Compound, Symmetry, Functional, Remark, Result
BaPbTi2O6, No. 25, PBEsol, doubtful: it relaxed to a cell whose proportions differ from the given one's by over 8%, volume of the conventional unit cell (Z = 1) 126.8 Å³
PbCu2WO6, No. 63, r2SCAN+U, -, volume of the unit cell (40 atoms) 558.0 Å³
NbTa4Mo, No. 156, PBEsol, -, cell volume 103.1 Å³; number of formula units Z 1
Zr3Fe20B6, No. 225, r²SCAN, -, unit cell volume 1296 Å³; number of atoms in the cell 116
GdPd2GaSi2, No. 65, PET-OMat-S (machine-learned potential), -, unit cell volume 205.5 Å³; number of atoms in the cell 12
Rb3Cu2Br3Cl6, No. 167, r²SCAN, -, unit-cell volume (hexagonal axes) 2378 Å³; number of formula units Z 6
Cu2HfRuS5, No. 82, r2SCAN+rVV10, -, conventional cell volume (144 atoms) 2546 Å³; volume per atom 17.68 Å³
CoNi2Cu3Sn6, No. 148, HSE06, -, volume of the conventional unit cell (hexagonal axes) 637.8 Å³; number of formula units Z 3; volume per atom 17.72 Å³
YbNiZn, No. 189, PBE, -, unit-cell volume (9 atoms) 160.1 Å³
Sr3CaS4, No. 221, PBEsol, -, cell volume V 204.8 Å³; number of formula units Z 1
Sc5SbAs4, No. 71, r2SCAN+rVV10, -, volume of the unit cell (20 atoms) 425.5 Å³; volume per atom 21.28 Å³
SrZnO2, R-3m, r2SCAN+D4, -, "conventional cell volume (hexagonal axes, 12 atoms) 223.0 Å³"
AgBiTeI2, No. 156, vdW-DF3-opt2, -, cell volume V (5 atoms) 184.2 Å³
chalcopyrite CuBSe2, I-42d, PBEsol, -, unit cell volume 265.7 Å³; number of atoms in the cell 16
Sn2GeO2, No. 119, LDA, -, unit cell volume (10 atoms) 190.5 Å³
Zr2Ni2InSb, No. 115, r2SCAN+rVV10, -, volume of the unit cell (Z = 1) 113.0 Å³; volume per atom 18.84 Å³